Simulation summary

## Ge2SSe (R-3m)
DFT-PBEsol results
unit cell volume (hexagonal axes): 242.9 Å³
number of formula units Z: 3

## In4Ga2P3As3 (Cm)
DFT (r2SCAN) results
volume of the conventional unit cell: 604.0 Å³
number of formula units Z: 2
volume per atom: 25.17 Å³